BaCdSiSe₄ [Ama2, No. 40]; hybrid DFT (HSE06); magnetic moment: 0.00 μB per formula unit